First-principles data

compound & symmetry & functional & remark & result \\
\hline
monoclinic PtK₂O₃ & C2/m & DFT (PBE) & - & cell volume V 351.1 Å³; number of formula units Z 4; volume per atom 14.63 Å³ \\
tetragonal ZnO₂ (zinc dioxide) & P4₂/mnm & DFT-LDA & - & cell volume V 60.34 Å³; number of formula units Z 2 \\
triclinic AuSeO₃Cl & P1̄ & r2SCAN+rVV10 & - & cell volume V 420.7 Å³; number of atoms in the cell 24; volume per atom 17.53 Å³ \\
orthorhombic BeGeN₂ & Pmc2₁ & r2SCAN meta-GGA & - & cell volume V (Z = 2) 73.44 Å³ \\
tetragonal AgGaMg₄Li₂ & P4/mmm & revTPSS & - & cell volume V (8 atoms) 143.7 Å³; volume per atom 17.96 Å³ \\
CuSiSO2 & Pmc21 & HSE06+D3(BJ) & doubtful & cell volume V 137.8 Å³; number of formula units Z 2 \\
monoclinic RbTaO3 & C2/m & r2SCAN+rVV10 & - & cell volume V (Z = 8) 656.4 Å³; volume per atom 16.41 Å³ \\
rock-salt hafnium(IV) carbide & Fm3̄m & PBE+D3 & - & cell volume V 98.56 Å³; number of formula units Z 4; volume per atom 12.32 Å³ \\
hexagonal Zn₁₂Nb₃Ta & P6̄m2 & r2SCAN meta-GGA & - & cell volume V 247.2 Å³; number of formula units Z 1 \\
TiIr2Al & I4/mmm & r2SCAN+SOC & - & cell volume V (8 atoms) 113.9 Å³ \\
rhombohedral NaCsS & R3̄m & DFT (PBEsol) & - & cell volume V (hexagonal axes, Z = 6) 597.7 Å³ \\
trigonal Ru₃Zr₂Hf & P3̄m1 & r2SCAN meta-GGA & - & cell volume V 205.7 Å³; number of atoms in the cell 12 \\
DyAgSe2 & I41md & r2SCANh & - & cell volume V (16 atoms) 393.6 Å³; volume per atom 24.60 Å³ \\
argutite (germanium(IV) oxide) & - & rigid-ion Morse (force field) & - & cell volume V (Z = 2) 56.42 Å³ \\
monoclinic Pd₅Fe₃ & Pm & DFT (PBEsol) & - & cell volume V (Z = 1) 108.9 Å³ \\
monoclinic Ru₂Bi₅O₁₂ & C2/m & r2SCAN meta-GGA & - & cell volume V 548.0 Å³; number of atoms in the cell 38 \\
orthorhombic PbSi₂Ge₃ & Imm2 & PET-OMat-S (machine-learned potential) & - & cell volume V (12 atoms) 304.5 Å³ \\
tetragonal GaIn₄P₄As & I4̄m2 & mBEEF & - & cell volume V (20 atoms) 503.0 Å³; volume per atom 25.15 Å³ \\
tetragonal Rh₅MgY₂B₂ & P4/mbm & r2SCAN meta-GGA & - & cell volume V (20 atoms) 290.8 Å³; volume per atom 14.54 Å³ \\
Mg2Al3Sn & R-3m & r2SCAN meta-GGA & - & cell volume V (hexagonal axes) 368.8 Å³; number of atoms in the cell 18 \\
hexagonal NpN (neptunium mononitride) & P6₃/mmc & PET-OMat-S (machine-learned potential) & - & cell volume V (4 atoms) 59.50 Å³ \\
ZrAl7 & Fm-3m & r2SCAN meta-GGA & - & cell volume V (32 atoms) 538.2 Å³; volume per atom 16.82 Å³ \\
tetragonal ZrSc₂Si₂ & P4/mbm & r2SCAN meta-GGA & - & cell volume V 191.6 Å³; number of atoms in the cell 10; volume per atom 19.16 Å³ \\
tetragonal Al₂Ru₅Ta₂Ti & P4/mmm & r2SCAN meta-GGA & - & cell volume V (Z = 1) 145.6 Å³ \\